Calculated properties

monoclinic C8H16N2O2S2 [P2_1/c] / r2SCAN+rVV10 shifted to the HSE06 gap / index of refraction at 589 nm along a principal axis tilted 4° from a 1.69 / index of refraction along b at a wavelength of 589 nm 1.70 / n(589 nm) nearly ⊥ ab 1.92
orthorhombic ZrPd5 [Cmmm] / r²SCAN / ρλ along the worst axis 21.7 ×10⁻¹⁶ Ω m²
LaCuO3 [Pnma] / r2SCAN shifted to the HSE06 gap / calculated energy difference ΔE (absorption onset minus band gap) 0.57 eV / direct absorption edge (α = 10 μm⁻¹) 2.29 eV / direct optical absorption coefficient α at λ = 589 nm 0.00 per μm / maximum theoretical PV efficiency for a 0.5-micrometer-thick absorber (direct absorption only) 12.3 %
hexagonal Ti3SnB [P6_3/mmc] / r²SCAN / Fermi-level density of states g(E_F) in the presence of SOC 0.44 per eV per atom
rhombohedral K3Tl3ZrO8 [R-3m] / r²SCAN / electron DOS mass m_de 0.37 m₀ / N_c at 300 K 5.7e+18 cm⁻³ / energy of the next conduction band above the lowest one 1.81 eV / hole eff. mass 2.1 m₀ / m_dh* 2.2 m₀ / N_V (300 K) 8.3e+19 cm⁻³
double perovskite Sr2DyRuO6 / r²SCAN / electron DOS mass m_de 1.9 m₀ / N_c at 300 K 6.7e+19 cm⁻³ / E(next same-spin CB) − E(lowest CB) 0.35 eV / hole eff. mass 3.6 m₀ / m_dh* 4.9 m₀ / N_V (300 K) 2.7e+20 cm⁻³
hexagonal NpGa2 [P6/mmm] / r²SCAN / n(Np 6d) per atom summed over filled states 2.3 / occupied Np 6d band centre relative to E_F -2.13 eV / n(Np 5f) per atom summed over filled states 4.0 / occupied Np 5f band centre relative to E_F -0.83 eV / n(Ga 4s) per atom summed over filled states 0.9 / occupied Ga 4s band centre relative to E_F -6.88 eV
hexagonal titanium disulphide (TiS2) [P6_3mc], (0001) biaxial strain, ε_∥ = +2.4%, ε_⊥ = 0 / LDA / lowest zone-center optical phonon frequency (negative if imaginary) 24.77 1/cm
tetragonal ordered Mg0.2Zn0.8Rh [P4/mmm] / r²SCAN / real part of the dielectric function at 633 nm -1.7 / imaginary relative permittivity (2nk) at 633 nm 9.8
rhombohedral Li3PrSe3 [R-3] / r²SCAN (remark: 4f levels left out) / energy above hull (E_hull) 19 meV atom⁻¹ / volumetric mass density 4.00 g/cm3
PuH2I3 [P-1] / r2SCAN+rVV10 / magnitude of m_s(Pu) with SOC 4.77 μ_B / total spin moment (SOC included) 4.87 μB per formula unit
trigonal SbS2 [P-3m1] / r2SCAN+rVV10 / volumetric mass density 4.38 g/cm3 / energy of cohesion 3.13 eV/atom / DOS at the Fermi level 0.538 per eV per atom